r2SCAN+U predicts that TlCuF3 [I4/mcm, tetragonal] has an E_form of -1.9 eV/atom.